Calculated properties

Compound	Symmetry	Functional	Remark	Result
α-diniobium carbide	#62	revPBE+D3	-	unit cell volume (Z = 4) 162.2 Å³; volume per atom 13.52 Å³
RaCmF5	#15	r2SCAN meta-GGA	-	unit cell volume (28 atoms) 466.5 Å³; volume per atom 16.66 Å³
Ga1 Ru2 W1	#225	PET-OMAD-S (machine-learned potential)	-	unit cell volume (Z = 4) 224.1 Å³; volume per atom 14.00 Å³
Mn1 Ni3 Pd1	#8	PET-OMat-S (machine-learned potential)	-	unit cell volume (Z = 2) 122.3 Å³; volume per atom 12.23 Å³
Mo1 S4 Zr1	#187	DFT-LDA	-	unit cell volume (6 atoms) 113.2 Å³
Ge2 H6 K1 Na1	#6	DFT-LDA	-	unit cell volume 134.1 Å³; number of atoms in the cell 10
O6 Sr2 Ti1 Zr1	#99	rigid-ion Morse (force field)	doubtful	unit cell volume 132.1 Å³; number of formula units Z 1
PtGe2 (platinum digermanide)	#58	DFT (PBE)	-	unit cell volume (Z = 2) 109.4 Å³
PbMgO2	P4mm	DFT-LDA	-	unit cell volume (4 atoms) 66.89 Å³
Ga1 Li1 Ni1 Sr1	#160	MACE-MPA-0 (machine-learned potential)	-	unit cell volume (hexagonal axes) 258.2 Å³; number of formula units Z 3
Bi2GeO5	Cmc21	r2SCAN meta-GGA	-	unit cell volume (Z = 4) 468.8 Å³
Ca4Zn2As2BiSb	Cm	PET-OMAD-S+D3(BJ) (machine-learned potential)	-	unit cell volume (20 atoms) 481.3 Å³
half-Heusler MnIrSn	-	RPBE	-	unit cell volume (Z = 4) 238.3 Å³
S4 Sb1 Sc4	#87	r2SCAN meta-GGA	-	unit cell volume 383.4 Å³; number of atoms in the cell 18
Ga5 La1 Rh1	#123	WC	-	unit cell volume 133.6 Å³; number of atoms in the cell 7
Al1 Ba1 Ga1 O4	#5	r2SCAN meta-GGA	-	unit cell volume (Z = 4) 430.1 Å³